DFT results

We ran HSE06 + SOC on n-type carriers in lanthanum zinc oxide La₂ZnO₄ (space group #62) and found that its Seebeck coefficient at 900 K (doping 1e+18 per cm³) is -567 μV/K, its Seebeck coefficient at 900 K (doping 1e+19 per cm³) is -369 μV/K, its Seebeck coefficient at 900 K (doping 1e+20 per cm³) is -182 μV/K and its Seebeck coefficient at 900 K (doping 1e+21 per cm³) is -38 μV/K.

We ran DFT (r2SCAN) on the Fe-Ru-Rh compound FeRuRh₂ (space group #139) and found that its field gradient Vzz (Fe) is 1.79 ×10²¹ V/m², its field gradient's asymmetry (Fe) is 0.11, its field gradient Vzz (Ru) is 1.50 ×10²¹ V/m², its field gradient's asymmetry (Ru) is 0.13, its quadrupole coupling size (Ru) is 16.7 MHz and its highest NQR line (Ru) is 4.99 MHz.

When C₇H₈O (space group #4) is calculated with r2SCAN+rVV10, the electron mass (along b) is 0.90 m_e, the electron mass (at 5° from the normal to the ab plane) is 2.4 m_e and the electron mass (at 5° from a) is 25 m_e.

When Hf5VSb2 (space group I4/mcm) is calculated with DFT (r2SCAN), the states at the Fermi level is 0.78 per eV per atom.

When the (10-11) surface of BaAu2 (space group P6/mmm) (ending in Au over Ba) is calculated with DFT (r2SCAN), the surface energy is 0.52 J/m².

We ran hybrid DFT (HSE06) on Cs₃Hg₂Cl₂F₅ (space group #139) and found that its calculated least direct gap is 4.03 eV, its calculated band gap with spin-orbit coupling is 2.95 eV and its calculated least direct gap with spin-orbit coupling is 3.94 eV.

When Hg₂TeSe (space group #115) is calculated with r2SCAN+rVV10, the field gradient Vzz (Te) is 5.91 ×10²¹ V/m², the field gradient's asymmetry (Te) is 0.00, the field gradient Vzz (Se) is -4.51 ×10²¹ V/m² and the field gradient's asymmetry (Se) is 0.00.

When the manganese cobalt antimonide Mn₅Co₆Sb (space group #71) is calculated with DFT (r2SCAN), the resistivity times mean free path along worst axis is 20.4 ×10⁻¹⁶ Ω m² and the spin polarisation of current is 100 %.

We ran RPBE on the (01-18) surface of TaNi4Al3 (space group R-3m) (slab: large) and found that its adsorption energy of Cl by RPBE is -1.77 eV, its adsorption energy of OH by RPBE is -1.40 eV and its adsorption energy of Cl less that of OH by RPBE is -0.38 eV.

We ran DFT (r2SCAN) on Bi substituting for Zr in BaZrO3 (space group Imma) (1 in 8) (remark: doubtful: the moment doesn't fit the electron count, so bands are partly filled on this k-mesh) and found that its net spin moment of the cell is 0.778 μB and its largest spin moment on one atom is 0.139 μB.

When BaAu8Zn4 (space group I4/mmm) is calculated with DFT (r2SCAN), the absorption of a small sphere in water (400 to 700 nm) is 23 μm²/μm³ and the absorption of a small sphere in water (700 to 1350 nm) is 2.6 μm²/μm³.

When the cesium gold chloride Cs₂AuCl (space group #63) (-1.2% biaxial strain in the (001) plane) is calculated with DFT (r2SCAN), the volume is 41.6 Å³ per atom.

We ran r2SCAN+U+rVV10 on TlMnBr3 (space group Pnma) and found that its formation energy is -1.16 eV per atom.

When the lanthanum copper hydride LaCuH₄ (space group #11) is calculated with DFT (r2SCAN), the interband ε2 (3 eV) is 6.4 and the interband ε2 (5 eV) is 3.6.

We ran r2SCAN+U on Nd₂Co(SO₄)₂(TeO₃)₂ (space group #2) and found that its vibrational free energy (50 K) is 78 meV/atom, its vibrational free energy (100 K) is 76 meV/atom, its vibrational free energy (200 K) is 65 meV/atom, its vibrational free energy (298 K) is 47 meV/atom, its vibrational free energy (600 K) is -42 meV/atom and its vibrational free energy (1000 K) is -212 meV/atom.

We ran DFT (r2SCAN) on PtGe4 (space group P4/nbm) and found that its colour CIELAB (L*) is 85, its colour CIELAB (a*) is 0.00, its colour CIELAB (b*) is 1 and its colour CIELAB (C*) is 1.